Simulation summary

Calculations on Li2MgI4 (space group P-42m) with GGA-PBEsol yield a unit cell volume (Z = 1) of 247.9 Å³.
With GGA-PBE, we obtain for hexagonal Be2YN2Cl (space group P-6m2, hexagonal) a unit cell volume of 71.26 Å³ and a number of formula units Z of 1.
With r2SCAN+rVV10, we obtain for NaCl-type thorium monoarsenide a unit cell volume of 215.2 Å³ and a number of formula units Z of 4.
With OFR2, we obtain for tetragonal TaAl2W3 (space group P4/mmm, tetragonal) a unit cell volume (6 atoms) of 93.56 Å³.
Calculations on tetragonal GeSc2Se2Te2 (space group I-4m2, tetragonal) with GGA-PBE yield a unit cell volume of 376.0 Å³, a number of atoms in the cell of 14 and a volume per atom of 26.86 Å³.
With r²SCAN, we obtain for Cr3SnN (space group P-4m2) a unit cell volume (Z = 1) of 69.30 Å³ and a volume per atom of 13.86 Å³.
Calculations on orthorhombic Mg2GaSbN4 (space group Pmn21, orthorhombic) with HSE yield a unit cell volume (Z = 2) of 204.5 Å³.
With r2SCAN+rVV10, we obtain for triclinic AgRh2F12 (space group P-1, triclinic) a unit cell volume (15 atoms) of 196.2 Å³.
With PET-OMAD-S (machine-learned potential), we obtain for monoclinic Zn3S2Se (space group Cc, monoclinic) a unit cell volume (24 atoms) of 485.0 Å³ and a volume per atom of 20.21 Å³.
Calculations on tetragonal Ba3O2(O2) (space group I4/mmm, tetragonal) with r²SCAN yield a unit cell volume of 275.7 Å³ and a number of atoms in the cell of 14.
Calculations on tetragonal CdHg4Se2Te3 (space group I-4m2, tetragonal) with GGA-PBEsol yield a unit cell volume of 642.3 Å³ and a number of formula units Z of 2.
With r2SCANh, we obtain for monoclinic phosphoric acid (space group P21/c, monoclinic) a unit cell volume of 319.7 Å³, a number of atoms in the cell of 32 and a volume per atom of 9.990 Å³.